DFT results

Sn2GaIn2Mg [Ibam] by r2SCAN -> ΔE_hull 81 meV per atom, cohesive energy Ec 2.64 eV per atom, density of states at the Fermi level 0.32 per eV per atom, bare Sommerfeld coefficient 4.56 mJ/(mol K²), theoretical density 6.13 g/cm^3, formation energy E_f calculated with spin–orbit coupling (SOC) 0.009 eV per atom
Ga2Au10Ca [Fmmm] by r2SCAN -> ΔE_hull 42 meV per atom, cohesive energy Ec 3.47 eV per atom, density of states at the Fermi level 0.27 per eV per atom, bare Sommerfeld coefficient 8.3 mJ/(mol K²), theoretical density 14.53 g/cm^3, formation energy E_f calculated with spin–orbit coupling (SOC) -0.239 eV per atom
UCuTlTe4 [P2_1/m] by r2SCAN+rVV10 -> ΔE_hull 41 meV per atom, cohesive energy Ec 3.74 eV per atom, density of states at the Fermi level 0.20 per eV per atom, bare Sommerfeld coefficient 3.29 mJ/(mol K²), theoretical density 8.05 g/cm^3, formation energy E_f calculated with spin–orbit coupling (SOC) -0.512 eV per atom
Sc5AsS5 [C2/m] by r2SCAN -> ΔE_hull 11 meV per atom, cohesive energy Ec 5.53 eV per atom, density of states at the Fermi level 0.31 per eV per atom, bare Sommerfeld coefficient 8.0 mJ/(mol K²), theoretical density 3.52 g/cm^3
CuIrRh3 [P-1] by r2SCAN -> ΔE_hull 47 meV per atom, cohesive energy Ec 5.44 eV per atom, density of states at the Fermi level 1.09 per eV per atom, bare Sommerfeld coefficient 12.85 mJ/(mol K²), theoretical density 13.91 g/cm^3, formation energy E_f calculated with spin–orbit coupling (SOC) 0.023 eV per atom
Mn3Cu3Te2O16 [Cm] by r2SCAN+U -> ΔE_hull 83 meV per atom, density of states at the Fermi level 0.18 per eV per atom, bare Sommerfeld coefficient 10.1 mJ/(mol K²), theoretical density 5.40 g/cm^3, formation energy E_f calculated with spin–orbit coupling (SOC) -1.189 eV per atom
LaSc5Ag4 [P4/mmm] by r2SCAN -> ΔE_hull 38 meV per atom, cohesive energy Ec 3.74 eV per atom, density of states at the Fermi level 0.86 per eV per atom, bare Sommerfeld coefficient 20.4 mJ/(mol K²), theoretical density 5.97 g/cm^3
Au2LaGe2 [I4/mmm] by r2SCAN -> ΔE_hull 0.0 meV per atom, cohesive energy Ec 4.35 eV per atom, density of states at the Fermi level 0.27 per eV per atom, bare Sommerfeld coefficient 3.20 mJ/(mol K²), theoretical density 10.75 g/cm^3, formation energy E_f calculated with spin–orbit coupling (SOC) -0.655 eV per atom
RhPtSn2 [P-3m1] by r2SCAN -> ΔE_hull 0.0 meV per atom, cohesive energy Ec 4.98 eV per atom, density of states at the Fermi level 0.38 per eV per atom, bare Sommerfeld coefficient 3.56 mJ/(mol K²), theoretical density 11.32 g/cm^3, formation energy E_f calculated with spin–orbit coupling (SOC) -0.544 eV per atom
Ni8Fe2Nb [C2/m] by r2SCAN -> ΔE_hull 78 meV per atom, cohesive energy Ec 4.92 eV per atom, density of states at the Fermi level 0.82 per eV per atom, bare Sommerfeld coefficient 21.3 mJ/(mol K²), theoretical density 8.95 g/cm^3
Ga3RuY2 [R-3m] by r2SCAN -> ΔE_hull 67 meV per atom, cohesive energy Ec 4.49 eV per atom, density of states at the Fermi level 0.60 per eV per atom, bare Sommerfeld coefficient 8.46 mJ/(mol K²), theoretical density 7.29 g/cm^3
Fe3Nb7B8 [P6/mmm] by r2SCAN -> ΔE_hull 6 meV per atom, cohesive energy Ec 6.73 eV per atom, density of states at the Fermi level 0.26 per eV per atom, bare Sommerfeld coefficient 11.2 mJ/(mol K²), theoretical density 7.56 g/cm^3
Sr8Ga3N8 [C2/m] by r2SCAN -> ΔE_hull 40 meV per atom, cohesive energy Ec 3.98 eV per atom, density of states at the Fermi level 0.08 per eV per atom, bare Sommerfeld coefficient 3.6 mJ/(mol K²), theoretical density 4.58 g/cm^3
Ba3SiP3 [Cmce] by r2SCAN+rVV10 -> ΔE_hull 118 meV per atom, cohesive energy Ec 4.22 eV per atom, density of states at the Fermi level 0.51 per eV per atom, bare Sommerfeld coefficient 8.47 mJ/(mol K²), theoretical density 4.32 g/cm^3
La4CaTe5 [I4/mmm] by r2SCAN+rVV10 -> ΔE_hull 14 meV per atom, cohesive energy Ec 5.01 eV per atom, density of states at the Fermi level 0.60 per eV per atom, bare Sommerfeld coefficient 14.2 mJ/(mol K²), theoretical density 6.13 g/cm^3, formation energy E_f calculated with spin–orbit coupling (SOC) -1.838 eV per atom
YbFrSe2 [R-3m] by r2SCAN+rVV10 -> ΔE_hull 2 meV per atom, density of states at the Fermi level 0.71 per eV per atom, bare Sommerfeld coefficient 6.72 mJ/(mol K²), theoretical density 7.12 g/cm^3, formation energy E_f calculated with spin–orbit coupling (SOC) -1.790 eV per atom